Computed values

Compound	Symmetry	Case	Functional	E$_f$(q = +3, E$_F$ = E$_{VBM}$) [eV]	E$_f$(q = +2, E$_F$ = E$_{VBM}$) [eV]	E$_f$(q = +1, E$_F$ = E$_{VBM}$) [eV]	E$_f$(q = 0, E$_F$ = E$_{VBM}$) [eV]	E$_f$(q = -1, E$_F$ = E$_{VBM}$) [eV]
Li$_3$NaSiO$_4$	I4$_1$/a, No. 88	lithium-site iron (FeLi), site 16f at 0.0 0.39 0.32, in the growth that favours it most	r2SCAN with HSE06 band edges	-3.86	-4.26	-2.21	2.59	8.72